- ordered Sc₃SbTe₀.₅Se₁.₅ in #12: DFT-r2SCAN Sc 3d projected DOS at the Fermi level (states/eV per Sc atom) 0.84, Sb 5s projected DOS at the Fermi level (states/eV per Sb atom) 0.004, Sb 5p projected DOS at the Fermi level (states/eV per Sb atom) 0.092, Te 5s projected DOS at the Fermi level (states/eV per Te atom) 0.005, Te 5p projected DOS at the Fermi level (states/eV per Te atom) 0.067, Se 4p projected DOS at the Fermi level (states/eV per Se atom) 0.040
- Y4CNS2 in P2/m: DFT-r2SCAN Y 4d projected DOS at the Fermi level (states/eV per Y atom) 0.35, C 2p projected DOS at the Fermi level (states/eV per C atom) 0.070, N 2p projected DOS at the Fermi level (states/eV per N atom) 0.041, S 3p projected DOS at the Fermi level (states/eV per S atom) 0.047
- Mg₃CuAu₂ in #65: DFT-r2SCAN Cu 3d projected DOS at the Fermi level (states/eV per Cu atom) 0.061, Au 5d projected DOS at the Fermi level (states/eV per Au atom) 0.045
- Ca2Cu5Al5 in Pmmm: DFT-r2SCAN Ca 3d projected DOS at the Fermi level (states/eV per Ca atom) 0.45, Cu 3d projected DOS at the Fermi level (states/eV per Cu atom) 0.10, Al 3p projected DOS at the Fermi level (states/eV per Al atom) 0.39